Simulation summary

r²SCAN predicts that Al5C3N [P6_3mc, No. 186] (ε_biax = +1.5% in the (10-10) plane) has a lowest Γ-point phonon frequency excluding acoustic modes (imaginary reported as negative) of 83.01 cm-1, a mean electronic dielectric constant ε∞ of 6.554 and an isotropically averaged refractive index n(λ → ∞) of 2.560.
GGA-PBEsol predicts that Mg2TiSn [P4/mmm] has a lowest Γ-point phonon frequency excluding acoustic modes (imaginary reported as negative) of 160.8 cm-1, a phonon-limited in-plane resistivity ρab at 300 K of 17.29 μΩ·cm, a c-axis resistivity due to electron-phonon scattering at 300 K of 19.49 μΩ·cm, an electron-phonon mass enhancement parameter λ of 0.236 and a mean free path of electrons at 300 K of 9.733 nm.
r²SCAN gives Mg2SnSiN4 [I-42m, No. 121] (at a pressure of 5 GPa) a lowest Γ-point phonon frequency excluding acoustic modes (imaginary reported as negative) of 211.5 cm-1, a mean phonon thermal conductivity κph at a temperature of 300 K of 56.54 W m⁻¹ K⁻¹, a κL (⊥ c, 300 K) of 60.74 W m⁻¹ K⁻¹, a phonon thermal conductivity along the c-axis at 300 K of 48.14 W m⁻¹ K⁻¹ and an orientation-averaged phonon thermal conductivity at 300 K for isotopically pure material of 63.66 W m⁻¹ K⁻¹.
r²SCAN predicts that Ba2Y2LiAg3 [I4mm, No. 107] (-0.5% [001] uniaxial strain) has a lowest Γ-point phonon frequency excluding acoustic modes (imaginary reported as negative) of 46.25 cm-1.